r2SCAN+U+rVV10 predicts that K2AgNiBr6 (I4/m) has an occupation n_3p per K atom of 6.0, a centroid of the occupied K 3p PDOS (E_F = 0) of -12.59 eV, an occupation n_4d per Ag atom of 9.7, a centroid of the occupied Ag 4d PDOS (E_F = 0) of -3.53 eV, an occupation n_3d per Ni atom of 8.4 and a centroid of the occupied Ni 3d PDOS (E_F = 0) of -3.81 eV.
HSE06 predicts that P13C2 (R-3m, rhombohedral) has a theoretical energy band gap of 0.00 eV.
r2SCAN+U+rVV10 predicts that PbTiO3 (R-3) has a formation energy per atom of -2.52 eV per atom. In experiments on PbTiO3 (P4mm), the formation enthalpy is -1195 kJ/mol (298 K).
r2SCAN gives Sr3YRhO6 (strontium yttrium rhodium oxide) (R-3c, rhombohedral) (600 K) a lattice thermal conductivity along the a axis of 2.5 W/(m K), a phonon thermal conductivity along b of 2.5 W/(m K) and a phonon thermal conductivity parallel to c of 4.4 W/(m K).